Computed values

hcp Al [P6$_{3}$/mmc] by r²SCAN → resistivity rise at 300 K 0.39 % per K, resistivity at 77 K 0.26 μΩ cm, resistivity of 8nm wire along best of three axes at 300 K 6.5 μΩ cm, current weighted mean free path at 300 K 22 nm, Drude lifetime at 300 K 12 fs, electronic thermal conductivity by Wiedemann Franz at 300 K 300 W/(m K)
Zr$_{5}$AlSn$_{3}$ [P6$_{3}$/mcm] by PBEsol+SOC → resistivity rise at 300 K 0.36 % per K, resistivity at 77 K 12 μΩ cm, resistivity of 8nm wire along best of three axes at 300 K 39 μΩ cm, current weighted mean free path at 300 K 3.5 nm, Drude lifetime at 300 K 9.7 fs, electronic thermal conductivity by Wiedemann Franz at 300 K 11 W/(m K)
Ag$_{5}$Al$_{3}$ [C2/m] by r²SCAN → resistivity rise at 300 K 0.36 % per K, resistivity at 77 K 1.2 μΩ cm, resistivity of 8nm wire along best of three axes at 300 K 18 μΩ cm, current weighted mean free path at 300 K 18 nm, Drude lifetime at 300 K 15 fs, electronic thermal conductivity by Wiedemann Franz at 300 K 98 W/(m K)
HoAgPb [P6$_{3}$mc] by r²SCAN → resistivity rise at 300 K 0.34 % per K, resistivity at 77 K 7.5 μΩ cm, resistivity of 8nm wire along best of three axes at 300 K 86 μΩ cm, current weighted mean free path at 300 K 25 nm, Drude lifetime at 300 K 36 fs, electronic thermal conductivity by Wiedemann Franz at 300 K 21 W/(m K)
B2 YRh [Pm-3m] by r²SCAN → resistivity rise at 300 K 0.35 % per K, resistivity at 77 K 1.1 μΩ cm, current weighted mean free path at 300 K 28 nm, Drude lifetime at 300 K 39 fs, electronic thermal conductivity by Wiedemann Franz at 300 K 120 W/(m K), plasma energy 4.6 eV
Nb2CTeSe [P3m1] by r²SCAN → resistivity rise at 300 K 0.38 % per K, resistivity at 77 K 14 μΩ cm, resistivity of 8nm wire along best of three axes at 300 K 100 μΩ cm, current weighted mean free path at 300 K 5.9 nm, Drude lifetime at 300 K 13 fs, electronic thermal conductivity by Wiedemann Franz at 300 K 7.0 W/(m K)
rocksalt ScSe by r²SCAN → resistivity rise at 300 K 0.34 % per K, resistivity at 77 K 14 μΩ cm, resistivity of 8nm wire along best of three axes at 300 K 72 μΩ cm, current weighted mean free path at 300 K 1.7 nm, Drude lifetime at 300 K 2.1 fs, electronic thermal conductivity by Wiedemann Franz at 300 K 11 W/(m K)
ZnAl [R-3m] by r²SCAN → resistivity rise at 300 K 0.37 % per K, resistivity at 77 K 0.64 μΩ cm, resistivity of 8nm wire along best of three axes at 300 K 9.7 μΩ cm, current weighted mean free path at 300 K 17 nm, Drude lifetime at 300 K 11 fs, electronic thermal conductivity by Wiedemann Franz at 300 K 170 W/(m K)
ThAs [Fm-3m] by r²SCAN → resistivity rise at 300 K 0.35 % per K, resistivity at 77 K 3.3 μΩ cm, resistivity of 8nm wire along best of three axes at 300 K 27 μΩ cm, current weighted mean free path at 300 K 7.2 nm, Drude lifetime at 300 K 9.7 fs, electronic thermal conductivity by Wiedemann Franz at 300 K 42 W/(m K)
fluorite-type PtAl$_{2}$ by PBEsol+SOC → resistivity rise at 300 K 0.38 % per K, resistivity at 77 K 1.1 μΩ cm, resistivity of 8nm wire along best of three axes at 300 K 18 μΩ cm, current weighted mean free path at 300 K 12 nm, Drude lifetime at 300 K 11 fs, electronic thermal conductivity by Wiedemann Franz at 300 K 96 W/(m K)
Ti2SbP [P63/mmc] by PBEsol+SOC → resistivity rise at 300 K 0.40 % per K, resistivity at 77 K 2.9 μΩ cm, current weighted mean free path at 300 K 12 nm, Drude lifetime at 300 K 34 fs, electronic thermal conductivity by Wiedemann Franz at 300 K 23 W/(m K), plasma energy 2.1 eV
beta-Mg$_{17}$Al$_{12}$ by r²SCAN → resistivity rise at 300 K 0.38 % per K, resistivity at 77 K 1.9 μΩ cm, resistivity of 8nm wire along best of three axes at 300 K 37 μΩ cm, current weighted mean free path at 300 K 13 nm, Drude lifetime at 300 K 15 fs, electronic thermal conductivity by Wiedemann Franz at 300 K 48 W/(m K)
β-Sn by PBEsol+SOC → resistivity rise at 300 K 0.34 % per K, resistivity at 77 K 2.2 μΩ cm, resistivity of 8nm wire along best of three axes at 300 K 13 μΩ cm, current weighted mean free path at 300 K 9.0 nm, Drude lifetime at 300 K 5.9 fs, electronic thermal conductivity by Wiedemann Franz at 300 K 72 W/(m K)
ScNiC$_{2}$ [P4/nmm] by r²SCAN → resistivity rise at 300 K 0.45 % per K, resistivity at 77 K 2.6 μΩ cm, resistivity of 8nm wire along best of three axes at 300 K 46 μΩ cm, current weighted mean free path at 300 K 4.9 nm, Drude lifetime at 300 K 10 fs, electronic thermal conductivity by Wiedemann Franz at 300 K 23 W/(m K)
C15 LaRh$_{2}$ by r²SCAN → resistivity rise at 300 K 0.35 % per K, resistivity at 77 K 5.3 μΩ cm, resistivity of 8nm wire along best of three axes at 300 K 53 μΩ cm, current weighted mean free path at 300 K 6.8 nm, Drude lifetime at 300 K 13 fs, electronic thermal conductivity by Wiedemann Franz at 300 K 26 W/(m K)
PrNiGa [Pnma] by r²SCAN → resistivity rise at 300 K 0.35 % per K, resistivity at 77 K 17 μΩ cm, resistivity of 8nm wire along best of three axes at 300 K 100 μΩ cm, current weighted mean free path at 300 K 2.6 nm, Drude lifetime at 300 K 7.3 fs, electronic thermal conductivity by Wiedemann Franz at 300 K 8.5 W/(m K)